Ga8Pb (I4/mmm) was studied in SOGGA, where its volume of the conventional unit cell equals 341.6 Å³, its number of atoms in the cell equals 18 and its volume per atom equals 18.98 Å³.
SeS (C2) was studied in PBE+D3(BJ) (remark: doubtful), where its volume of the conventional unit cell (12 atoms) equals 286.6 Å³.